| crystal | space group | system | method | remark | result |
|---|---|---|---|---|---|
| Hf2Pd2Ag | P4/mbm | - | r2SCAN meta-GGA | - | average volume per atom 18.4 Å^3/atom |
| Hf4ZrN6 | Cmcm | - | r2SCAN meta-GGA | - | ε_1 at 633 nm 1.7; dielectric loss factor ε″ at 633 nm wavelength 2.4 |
| Pd6Ga2P | P-62m | - | r2SCAN meta-GGA | - | unscreened plasma frequency 4.60 eV; rms electron group velocity at E_F 5.89 ×10⁵ m/s; ρλ 14.4 ×10⁻¹⁶ Ω m²; minimum plasma energy ħω_p 4.13 eV; largest intraband plasma frequency 5.43 eV; resistivity × MFP along the best axis 10.6 ×10⁻¹⁶ Ω m² |
| K2ScInO4 | P-6m2 | -1% isotropic strain within the (0001) plane | DFT (PBEsol) | - | directionally averaged hole effective mass (harmonic mean) 1.224 m_0; elastic strain energy 2.510 meV/atom; ⟨σ_∥⟩ (tension positive) -2.648 GPa |
| C10H6N2O4 | P-1 | v_H, Wyck. 2i, x/a = 0.07, y/b = 0.11, z/c = 0.45 | r2SCAN+rVV10 with HSE06 band edges | - | ZPL (e⁻ capture at q = +1) 2.09 eV; d_FC (electron capture, initial charge state +1) 0.21 eV; average phonon energy for electron capture in charge state +1 125 meV; classical electron capture barrier ΔE_b (initial charge +1) 4.11 eV; luminescence peak if a centre of charge +1 captures an electron radiatively 1.88 eV; emission bandwidth at 300 K for electron capture by a center of charge +1 0.39 eV |
| BaSrBiTaO6 | R3 | - | r2SCAN meta-GGA | doubtful | directionally averaged hole effective mass (harmonic mean) 0.536 m_0 |
| Li8N2Te | I41md | interstitial N, in the growth that favours it most | r2SCAN with HSE06 band edges | - | E_f(q = +2, E_F = E_VBM) 0.28 eV; E_f(q = 0, E_F = E_VBM) 2.03 eV; E_f(q = -1, E_F = E_VBM) 4.32 eV; E_f(q = -2, E_F = E_VBM) 7.21 eV |
| Bi4Si3O12 (bismuth orthosilicate) | I-43d | temp. 600 K | r2SCAN meta-GGA | - | upper cut-off frequency enclosing 50% of the integrated spectral thermal conductivity κ(ω) 32 1/cm; upper cut-off frequency enclosing 90% of the integrated spectral thermal conductivity κ(ω) 139 1/cm |
| U2PdGa3 | P63/mmc | - | r2SCAN meta-GGA | the magnetic order is undecided | magnetization M 0.00 μ_B/atom |
| La4O4Te3 | Amm2 | - | r2SCAN meta-GGA | has imaginary modes | most imaginary phonon frequency -11 1/cm; upper limit of the phonon spectrum 493 1/cm; frequency of the highest longitudinal optical (LO) mode at the Γ point 478 1/cm |
| Bi2S6O21 | P-1 | Cu_i, under the most favorable growth conditions for the defect | r2SCAN+rVV10 with HSE06 band edges | further charges may be stable | E_f(q = +3, E_F = E_VBM) -3.92 eV; E_f(q = +2, E_F = E_VBM) -3.84 eV; E_f(q = +1, E_F = E_VBM) -1.31 eV; E_f(q = 0, E_F = E_VBM) 2.65 eV; E_f(q = -1, E_F = E_VBM) 5.68 eV |
| LaYAuSi3 | Fmmm | - | r2SCAN meta-GGA | - | free-carrier plasma energy without interband screening 2.82 eV; lowest principal unscreened plasma frequency 2.51 eV; energy of the lowest plasmon mode 14.50 eV; solar absorptivity of the opaque material 49 %; fraction of daylight transmitted by a 10-nm-thick film 25 %; width of the hyperbolic frequency range 0.00 eV |
| Ti3Al | P63/mmc | - | r2SCAN meta-GGA | - | imaginary part of the dielectric constant due to interband transitions at 3 eV 16; imaginary part of the dielectric constant due to interband transitions at 5 eV 6.8 |
| Cs2Cu3NiF10 | P-1 | - | r2SCAN+U | - | average volume per atom 15.3 Å^3/atom |
| GeH3Cl (chlorogermane) | Cmc21 | - | rev-vdW-DF2 | - | density ρ 2.29 g cm⁻³; E_hull (compound itself excluded from the hull) 86 meV/atom |
| (001)-oriented Y5SbTe5 surface | C2/m | half a layer of Te termination above YTe | r2SCAN+rVV10 | - | out-of-plane displacement of outer tellurium atoms (positive away from the slab centre) 0.06 Å |
| PdAu3In | Cmcm | - | the RPA on formation and cohesion (on r2SCAN's orbitals) | from fcc In | formation energy in the random phase approximation -0.27 eV/atom |
| Ca2FeVO6 | P21/c | - | r2SCAN+U | - | spacing between the uppermost valence band and the next one of like spin 0.00 eV |
| MgSO4 (magnesium sulfate) | Pnma | v_O, Wyckoff 8d, x = 0.12, y = 0.07, z = 0.34, optimal growth conditions for forming this defect | r2SCAN with HSE06 band edges | further charges may be stable | E_f(q = +2, E_F = E_VBM) -3.04 eV; E_f(q = +1, E_F = E_VBM) -0.95 eV; E_f(q = 0, E_F = E_VBM) 0.78 eV |
| BaPbSi2O6 | Cmcm | - | r2SCAN meta-GGA | - | E_form -2.82 eV/atom |
| Ag2In2Se3S | C2 | - | HSE06 hybrid DFT | - | average volume per atom 27.3 Å^3/atom |
| Cr6AlSi | P4/mmm | - | PET-OMat-S (machine-learned potential) | - | E_form -0.07 eV/atom |
| Zr2CoIn8 | P4/mmm | - | GAM | - | average volume per atom 22.2 Å^3/atom |
| C7H5O2Cl (chlorobenzoic acid) | P21 | - | r2SCAN+rVV10 | - | Pugh's ratio B/G 2.59; v_l 3.54 km s⁻¹; shear-wave speed c_s 1.79 km s⁻¹; Debye velocity 2.00 km s⁻¹; characteristic Debye temperature Θ 274 K; amorphous limit of the lattice thermal conductivity 0.84 W m⁻¹ K⁻¹ |
| NaEuAs2O7 | C2 | - | r2SCAN meta-GGA | - | VB effective density of states at 300 K 2.8e+20 per cm³; spacing between the uppermost valence band and the next one of like spin 0.07 eV; energy distance to the opposite-spin VBM 0.66 eV |
| Ti2TaBi | P4/mmm | - | HSE06 hybrid DFT | - | min. optical phonon freq. at Γ (imag. as negative) 103.0 1/cm |
| ZrSiO4 (zirconium silicate) | I41/amd | N_O-N_O pair | HSE06 hybrid DFT | the host may rearrange around N_O–N_O(+3) | metastable trap level E_t − E_v (3+/2+) 2.04 eV; metastable trap depth E_c − E_t (3+/2+) 4.41 eV |
| Cd2Sn2AsBiSb2 | C2 | - | r2SCAN meta-GGA | without LO-TO splitting | highest-frequency Γ mode without LO–TO splitting 205 1/cm |
| HfSi3O8 | C2/m | - | r2SCAN meta-GGA | - | average distance from the Si site to its 6 nearest neighbors 1.809 Å |
| Rh2MnSi | Fm-3m | - | r2SCAN + spin-orbit coupling | - | local orbital moment on Rh for spin quantisation along the a axis 0.012 μ_B; local orbital moment on Mn for spin quantisation along the a axis 0.015 μ_B |
| HfTaVO6 | P42nm | - | r2SCAN+U | - | shear modulus 94.5 GPa; elastic modulus (E) 249 GPa; Poisson ratio 0.32; density ρ 8.06 g cm⁻³; bulk modulus 227 GPa; universal anisotropy index A^U 1.6 |
| (001)-oriented InV2O5 surface | Cmcm | InO termination above O and, on the other side, O termination above VO | r2SCAN meta-GGA | - | average surface energy 0.92 J/m^2; azimuthally averaged mean surface stress (tensile > 0) 2.9 N/m |